{"compound": "Hg4 S1 Se3", "space_group": "No. 115", "method": "PET-MAD-S 1.6 (machine-learned potential)", "unit cell volume [Å³]": 230.8, "number of atoms in the cell": 8}
{"compound": "Co1 Mn1 Mo2 V2", "space_group": "No. 12", "method": "r²SCAN", "cell volume [Å³]": 155.4, "number of formula units Z": 2, "volume per atom [Å³]": 12.95}
{"compound": "KRhSe2", "space_group": "C2/m", "method": "HSE06", "cell volume V [Å³]": 183.6, "number of formula units Z": 2}
{"compound": "Al1 Cs2 F6 Li1", "space_group": "No. 164", "method": "r²SCAN", "unit cell volume [Å³]": 165.1, "number of formula units Z": 1}
{"compound": "Ba1 Ni1 O3", "space_group": "No. 62", "method": "r²SCAN", "volume of the conventional unit cell [Å³]": 265.0, "number of formula units Z": 4, "volume per atom [Å³]": 13.25}
{"compound": "ZnAu2Sb2", "space_group": "I4/mmm", "method": "PET-MAD-S 1.6 (machine-learned potential)", "unit cell volume [Å³]": 228.4, "number of atoms in the cell": 10}
{"compound": "Pd13 S2", "space_group": "No. 2", "method": "r²SCAN", "unit cell volume (15 atoms) [Å³]": 230.7}
{"compound": "KGdTe2", "space_group": "R-3m", "method": "r²SCAN", "cell volume (hexagonal axes, Z = 3) [Å³]": 436.1}
{"compound": "K1 Li1 Mg3 O4", "space_group": "No. 8", "method": "HSE06", "volume of the unit cell (18 atoms) [Å³]": 222.2, "volume per atom [Å³]": 12.35}
{"compound": "Hf1 O6 Pt2", "space_group": "No. 162", "method": "r²SCAN", "unit cell volume (9 atoms) [Å³]": 102.3}
{"compound": "half-Heusler MgPtSb", "space_group": "F-43m", "method": "HSE12s", "conventional cell volume (12 atoms) [Å³]": 246.4}
{"compound": "Cs2AgInCl6 double perovskite", "space_group": "Fm-3m", "method": "PBE0", "volume of the unit cell [Å³]": 1190, "number of formula units Z": 4}
{"compound": "Ag1 Bi1 In6", "space_group": "No. 123", "method": "HSE06", "volume of the unit cell [Å³]": 209.2, "number of formula units Z": 1, "volume per atom [Å³]": 26.15}
{"compound": "Sn4SiGe3", "space_group": "P3m1", "method": "LDA", "conventional cell volume [Å³]": 215.3, "number of formula units Z": 1}
{"compound": "ScNb3O6", "space_group": "P-62m", "method": "r2SCANh", "unit cell volume [Å³]": 119.1, "number of formula units Z": 1, "volume per atom [Å³]": 11.91}
{"compound": "Co1 H3 Zr1", "space_group": "No. 63", "method": "GGA-PBE", "unit cell volume [Å³]": 158.6, "number of formula units Z": 4, "volume per atom [Å³]": 7.930}
{"compound": "Ba1 La2 Ni1", "space_group": "No. 160", "method": "r²SCAN", "cell volume (hexagonal axes) [Å³]": 465.1, "number of atoms in the cell": 12}
{"compound": "Pd1 Sn4", "space_group": "No. 68", "method": "r²SCAN", "unit cell volume (Z = 4) [Å³]": 483.9}
{"compound": "Ru1 Ti1 V2", "space_group": "No. 71", "method": "GGA-PBEsol", "unit cell volume [Å³]": 108.9, "number of atoms in the cell": 8, "volume per atom [Å³]": 13.61}
{"compound": "As2 Mn2 Zn1", "space_group": "No. 12", "method": "r2SCAN+rVV10", "cell volume V [Å³]": 197.1, "number of atoms in the cell": 10}
{"compound": "O1 Zn1", "space_group": "No. 87", "method": "WC", "unit-cell volume [Å³]": 227.2, "number of formula units Z": 8}
{"compound": "K2 Li4 P1 Sb1", "space_group": "No. 25", "method": "HISS+SOC", "unit cell volume (8 atoms) [Å³]": 196.7}
{"compound": "Al1 B2 N3", "space_group": "No. 156", "method": "rev-vdW-DF2", "remark": "doubtful: the cell's symmetry or starting geometry may have kept it from a lower structure", "unit cell volume [Å³]": 105.1, "number of formula units Z": 2}
{"compound": "Co3 V1", "space_group": "No. 139", "method": "GGA-PBEsol", "unit-cell volume [Å³]": 84.80, "number of formula units Z": 2}